Computed values

crystal, space group, method, ZPE-induced relative change in equilibrium volume [% of volume], equilibrium volume at 300 K [Å3/atom], ρ(300 K) [g/cc], static-lattice bulk modulus [GPa], bulk modulus at 0 K [GPa], bulk modulus at 300 K [GPa]
Mo2CoB2, Immm, r²SCAN, 0.55, 10.22, 8.86, 325, 319, 315